Compound  Space group  Case  measured  Functional  Remark  Result
monoclinic LiYbW2O8 (lithium ytterbium tungsten oxide)  P2/c  -  -  r2SCAN shifted to the HSE06 gap  -  photon energy at which the direct absorption coefficient reaches 1 μm⁻¹ 4.68 eV; theoretical E_onset − Eg 0.05 eV; photon energy at which the direct absorption coefficient reaches 10 μm⁻¹ 7.78 eV; direct optical absorption coefficient α at λ = 589 nm 0.00 per μm; maximum theoretical PV efficiency for a 0.5-micrometer-thick absorber (direct absorption only) 0.0 %
triclinic Mg2Zn3CdS2Se4  P1  -  -  hybrid DFT (HSE06)  -  maximum phonon frequency at Γ (simulation cell) 345.6 1/cm; ΔH_mix relative to MgCd2SSe2 (Cmc21) and MgZn2SSe2 (Cmc21) 3.641 meV/atom
orthorhombic La3N2Cl3  Cmcm  -  -  r2SCAN+rVV10  -  number of electrons in occupied 5d states per La atom 1.5; centre of gravity of the occupied La 5d states with respect to the top of the valence band -2.53 eV; number of electrons in occupied 4f states per La atom 0.3; centre of gravity of the occupied La 4f states with respect to the top of the valence band -1.29 eV; number of electrons in occupied 2p states per N atom 3.8; centre of gravity of the occupied N 2p states with respect to the top of the valence band -1.00 eV
tetragonal ZnCl2 (zinc chloride)  P42/nmc  for T = 300 K  -  r2SCAN+rVV10  -  frequency at which the normalised accumulated lattice thermal conductivity reaches 50% 56 1/cm; frequency at which the normalised accumulated lattice thermal conductivity reaches 90% 103 1/cm
tetragonal La-Mg-Pd compound LaMg4Pd2  P42/mnm  -  -  DFT (r2SCAN)  -  hyperbolic bandwidth 0.00 eV; average interband ε₂ between 800 and 2500 nm 43
monoclinic La4BiAs2Te  P2/m  neutral bismuth-on-tellurium antisite, supercell size: 32 atoms, reference: pure elements  -  DFT (LDA)  doubtful: it includes the strain energy of another functional's geometry  formation enthalpy 1.3 eV
triclinic Mg-In-Sn compound Mg2In3Sn2  P-1  -  -  DFT (r2SCAN)  -  number of electrons in occupied 5p states per Sn atom 2.7; EF-referenced center of mass of the occupied Sn 5p partial DOS -3.05 eV
orthorhombic Ce-Zn-Sn compound Ce2Zn5Sn  Cmcm  -  -  DFT (r2SCAN)  -  ε1 at 633 nm -1.7; ε″(633 nm) 19
Ba2Au6GaBi  C2/m  -  -  DFT (r2SCAN)  -  DOS at EF with SOC 0.46 per eV per atom
rhombohedral Sc3C2 (scandium carbide)  R-3m  -  -  r2SCAN+rVV10  elastically unstable  second-order elastic constant C11 221 GPa; second-order elastic constant C12 61.7 GPa; second-order elastic constant C13 15.8 GPa; second-order elastic constant C33 107 GPa; second-order elastic constant C44 -0.7 GPa; second-order elastic constant C14 -3.5 GPa
ZrMo2SiC4  P3m1  -  -  TM  -  theoretical E_gap 0.0 eV
orthorhombic NiPd2O3 (nickel palladium oxide)  Pmna  -  -  r2SCAN+U  -  formation energy -0.8 eV/atom
tetragonal ScIr2Si2 (scandium iridium silicide)  P4/nmm  -  -  DFT (r2SCAN)  -  shear modulus G 57.0 GPa; Young modulus 156 GPa; Poisson's ratio ν 0.37; mass density 10.2 g/cm3; bulk modulus 202 GPa; universal anisotropy index A^U 0.15
pyrochlore Sn2Ta2O7  -  r2SCAN-optimized structure  -  hybrid DFT (HSE06)  -  theoretical E_gap 2.3 eV
wurtz-stannite Li2CdSnS4  -  sulfur vacancy, Wyck. 2a, frac. coords. 0 0.68 0.63, most defect-favoring growth limit  -  r2SCAN with HSE06 band edges  further charges may be stable  E_f(q = +2, EF = E_VBM) -1.15 eV; E_f(q = +1, EF = E_VBM) 0.04 eV; E_f(q = 0, EF = E_VBM) 1.08 eV; E_f(q = -1, EF = E_VBM) 4.38 eV; E_f(q = -2, EF = E_VBM) 7.91 eV
Mg3Ga8  Immm  -  -  DFT (r2SCAN)  -  density of states at the Fermi level 0.30 per eV per atom
rhombohedral Sr3Pt7Si2 (strontium platinum silicide)  R-3m  -  -  DFT (r2SCAN)  -  partial DOS of Sr 4d states at EF per eV and Sr atom 0.26; partial DOS of Pt 5d states at EF per eV and Pt atom 0.21; partial DOS of Si 3p states at EF per eV and Si atom 0.30
Ba12AgAu5  C2/m  -  -  r2SCAN+rVV10  -  Ba–Au nearest-neighbor distance 3.25 Å; Ba–Ag nearest-neighbor distance 3.31 Å
rhombohedral Sb4S3  R-3m  -  -  hybrid DFT (HSE06)  -  theoretical Eg (with SOC) 0.00 eV
Tl2P2S6  Immm  holes  -  r2SCAN + spin-orbit coupling  -  Seebeck coefficient α for a doping density of 1e+18/cm³ at 900 K 770 μV K⁻¹; Seebeck coefficient α for a doping density of 1e+19/cm³ at 900 K 572 μV K⁻¹; Seebeck coefficient α for a doping density of 1e+20/cm³ at 900 K 374 μV K⁻¹; Seebeck coefficient α for a doping density of 1e+21/cm³ at 900 K 176 μV K⁻¹
ekanite (Ca2ThSi8O20)  -  calcium vacancy  -  r2SCAN with HSE06 band edges  further charges may be stable  PL FWHM (300 K, electron capture, initial charge -1) 0.89 eV
tetragonal TbBi2O4Br  P4/mmm  iron at the terbium position, under the most favorable growth conditions for the defect  -  r2SCAN with HSE06 band edges  -  E_f(q = 0, EF = E_VBM) 1.55 eV; E_f(q = -1, EF = E_VBM) 3.72 eV
triclinic Na2Se2O7  P-1  -  Na2Se2O7 (phase not stated): formation enthalpy -1319.2 kJ/mol (single crystal, 298.15 K, from enthalpy of dissolution in water, solution calorimetry)  r2SCAN+rVV10  -  formation energy -1.2 eV/atom
F-43m BeTe(110) covered by F-43m InP(110)  -  -  -  r2SCAN+rVV10 with HSE06 band edges  -  valence band offset (InP relative to BeTe) -0.11 eV